Calculated properties

Cs2LuF5 (Cm) | DFT (r2SCAN) | cell volume 340.8 Å³ | number of formula units Z 2
RuFe3Al4 (P4/mmm) | PET-OMat-S (machine-learned potential) | cell volume (Z = 1) 99.02 Å³
Sr7Cu8MgO16 (C2/m) | r²SCAN+U | cell volume 820.5 Å³ | number of atoms in the cell 64
BaCdSeTe (R3m) | DFT (r2SCAN) | cell volume (hexagonal axes) 388.9 Å³ | number of atoms in the cell 12
2H-CuYO2 (P63/mmc) | DFT (r2SCAN) | cell volume 122.6 Å³ | number of atoms in the cell 8
Fe3Ge2 (P-6m2) | DFT (r2SCAN) | cell volume (5 atoms) 68.75 Å³ | volume per atom 13.75 Å³
V2PdC (P63/mmc) | DFT (r2SCAN) | cell volume 93.76 Å³ | number of formula units Z 2
BaAg2S2 (P-3m1) | SevenNet-l3i5 (machine-learned potential) | cell volume (5 atoms) 123.5 Å³ | volume per atom 24.70 Å³
KBa2GdS4 (I-42m) | DFT-PBE | cell volume (Z = 2) 466.4 Å³
SrAl2O4 (P21/c) | DFT (r2SCAN) | cell volume (Z = 8) 758.8 Å³
Ti2PtCuAl2 (P-6m2) | optB88-vdW | cell volume (6 atoms) 90.74 Å³
Zr5Sb (Cmmm) | DFT (r2SCAN) | cell volume (12 atoms) 272.0 Å³ | volume per atom 22.67 Å³